Ta2W5 in #166 by PET-MAD-S 1.6 (machine-learned potential) -> volume of the conventional unit cell (hexagonal axes) 345.5 Å³, number of formula units Z 3
Zn2AlNSe2 in #36 by r²SCAN -> unit cell volume (24 atoms) 428.5 Å³